Q: What does HSE06 give for BeHgGe2P4 (space group Aem2)?
A: The volume of the unit cell is 633.1 Å³ and the number of atoms in the cell is 32.

Task: estimate the LDA result for cubic intermetallic Hf2CuPd (space group Fm-3m, #225).
Answer: unit cell volume (Z = 4) 262.7 Å³

Q: What does r2SCAN give for monoclinic ordered Si0.5Ge1.5C3 (space group Cm, #8)?
A: The volume of the unit cell (20 atoms) is 209.1 Å³.

Task: estimate the r2SCAN result for rhombohedral intermetallic PtZn2Cu4 (space group R3m, #160).
Answer: cell volume V (hexagonal axes, 21 atoms) 270.5 Å³